Calculated properties

crystal; space group; system; functional; result
Ba2Si5N8; Pmn21, No. 31; electron carriers; r2SCAN+SOC; peak relaxation-time-normalized power factor at 900 K 34 ×10¹⁰ W/(m K² s)
YScN2; R-3m; electrons; HSE06+SOC; "peak relaxation-time-normalized power factor at 300 K 9.7 ×10¹⁰ W/(m K² s); peak relaxation-time-normalized power factor at 600 K 26 ×10¹⁰ W/(m K² s); peak relaxation-time-normalized power factor at 900 K 47 ×10¹⁰ W/(m K² s)"
BiVO4; Pbcn; holes; r2SCAN+SOC; "peak relaxation-time-normalized power factor at 300 K 20 ×10¹⁰ W/(m K² s); peak relaxation-time-normalized power factor at 600 K 40 ×10¹⁰ W/(m K² s); peak relaxation-time-normalized power factor at 900 K 50 ×10¹⁰ W/(m K² s)"
Ag2BO2F; Cmcm; holes; r2SCAN+SOC; "peak relaxation-time-normalized power factor at 300 K 10 ×10¹⁰ W/(m K² s); peak relaxation-time-normalized power factor at 600 K 23 ×10¹⁰ W/(m K² s); peak relaxation-time-normalized power factor at 900 K 32 ×10¹⁰ W/(m K² s)"